First-principles data

Within r2SCAN, Co3Y2P4 in P-4m2 is found to have an interband ε2 (3 eV) of 11 and an interband ε2 (5 eV) of 8.1.